Computed values

Task: estimate the DFT-r2SCAN result for SrTeO4 (Pbcn).
Answer: unit cell volume 370.3 Å³ and number of formula units Z 4

Task: estimate the DFT-r2SCAN result for LiCaPdGe (Pnma).
Answer: unit cell volume 340.8 Å³ and number of formula units Z 4

Task: estimate the PET-OMat-S (machine-learned potential) result for BaCa3S4 (Cmmm).
Answer: unit cell volume 415.4 Å³ and number of formula units Z 2

Task: estimate the DFT-r2SCAN result for AgScW2O8 (P2/c).
Answer: unit cell volume (Z = 2) 291.8 Å³

Task: estimate the r²SCAN+D3(BJ) result for InSb3Te6 (Cm).
Answer: unit cell volume 647.4 Å³ and number of atoms in the cell 20

Task: estimate the SevenNet-0 (machine-learned potential) result for Sr2LaRuO6 (P-1) (remark: doubtful).
Answer: unit cell volume (Z = 1) 151.1 Å³

Task: estimate the MEAM (force field) result for Pd (Fm-3m).
Answer: unit cell volume (4 atoms) 58.82 Å³

Q: What does r²SCAN+rVV10 give for AgZn2BSe4 (I-42m)?
A: The unit cell volume (16 atoms) is 330.6 Å³ and the volume per atom is 20.66 Å³.

Q: What does N12 give for BaCd2S3 (Immm)?
A: The unit cell volume (12 atoms) is 285.9 Å³.

Task: estimate the rMS-RPBEl result for La2MoO6 (I-42m).
Answer: unit cell volume (18 atoms) 304.1 Å³

Q: What does DFT-r2SCAN give for cubic perovskite CsCdBr3?
A: The unit cell volume is 170.9 Å³, the number of formula units Z is 1 and the volume per atom is 34.18 Å³.

Task: estimate the DFT-PBEsol result for ordered Zn0.5Cd0.5Se (P-4m2).
Answer: unit cell volume 100.7 Å³ and number of atoms in the cell 4

Task: estimate the DFT-r2SCAN result for ZnTaN2 (R-3m).
Answer: unit cell volume (hexagonal axes) 151.3 Å³ and number of formula units Z 3

Task: estimate the HSE06+D3(BJ) result for BiSe2S3F (P1).
Answer: unit cell volume 164.1 Å³, number of formula units Z 1 and volume per atom 23.44 Å³

Task: estimate the DFT-r2SCAN result for MgCd3Se2Te2 (Cmmm).
Answer: unit cell volume (16 atoms) 404.2 Å³

Task: estimate the r²SCAN+rVV10 result for HgPd3Te2 (P-3m1).
Answer: unit cell volume (6 atoms) 132.6 Å³ and volume per atom 22.10 Å³